DFT results

1. tetragonal BaAcGaO$_4$ (I4mm, #107): r2SCAN unit cell volume (14 atoms) 206.1 Å³, volume per atom 14.72 Å³